Computed values

La2MgZrS6 (P21/c) by r²SCAN+rVV10 → volume 23 Å³/atom
Rb4Ce3DyS8 (R-3m) by r²SCAN+rVV10 → volume 29 Å³/atom
V4GeSn3 (P-43m) by PET-OMat-S (machine-learned potential) (remark: not the ground state) → volume 28 Å³/atom
Mg2Cd3Se3Te2 (R3m) by DFT-HSE06 → volume 31 Å³/atom
Zr4Zn (I4/m) by DFT-r2SCAN → volume 21 Å³/atom
K3CuAu2Cl9 (P-3m1) by r²SCAN+rVV10 → volume 24 Å³/atom
Sc4Ni2ZnGa (R-3m) by DFT-r2SCAN → volume 17 Å³/atom
LaCr3As3 (C2/c) by r²SCAN+rVV10 → volume 19 Å³/atom
La10Sn3Te3 (P-62m) by DFT-r2SCAN → volume 33 Å³/atom
Ba3Zn2In3 (Cmcm) by DFT-r2SCAN → volume 33 Å³/atom